Computed values

formula, symmetry, method, remark, result
Pd6Au2O9, C2/c, r2SCAN, -, cell volume 896.2 Å³; number of atoms in the cell 68
Zr2NbTiSi4, Pm, MACE-MPA-0 (machine-learned potential), -, cell volume 131.4 Å³; number of atoms in the cell 8; volume per atom 16.43 Å³
Na4CuPoO6, C2/c, r2SCAN, -, cell volume (Z = 4) 592.8 Å³; volume per atom 12.35 Å³
SrAg2GeSeS3, P1, r2SCAN, -, cell volume (8 atoms) 187.3 Å³
TiSiC2, Cm, r2SCAN, -, cell volume 655.0 Å³; number of formula units Z 14; volume per atom 11.70 Å³
MoCo3Ni4, I4/mmm, PET-OMat-S (machine-learned potential), -, cell volume (Z = 2) 180.8 Å³
Al2S2Te, I41md, HSE06, doubtful: two programs disagree under PBEsol, cell volume (20 atoms) 513.5 Å³
CoNi3Pt2, P3m1, r2SCAN, -, cell volume (6 atoms) 75.48 Å³; volume per atom 12.58 Å³
KAgSe, P63/mmc, r2SCAN, -, cell volume 163.7 Å³; number of formula units Z 2
iridium, R-3m, PET-OMAD-S (machine-learned potential), -, cell volume (hexagonal axes) 126.3 Å³; number of atoms in the cell 9
AsSCl, P21/m, rVV10, -, cell volume 142.1 Å³; number of formula units Z 2; volume per atom 23.68 Å³
C15 cerium dialuminide, -, PBEsol, -, cell volume 487.0 Å³; number of formula units Z 8
LiCuGa2S4, I-4, SevenNet-0 (machine-learned potential), -, cell volume (16 atoms) 313.4 Å³; volume per atom 19.59 Å³
BaAl2TiO6, R-3, PET-OMat-S (machine-learned potential), -, cell volume (hexagonal axes) 416.9 Å³; number of formula units Z 3
SrGaAs, P3m1, PBEsol, -, cell volume 75.88 Å³; number of formula units Z 1
Al4Sb2O9, Pbam, r2SCAN, -, cell volume (30 atoms) 351.6 Å³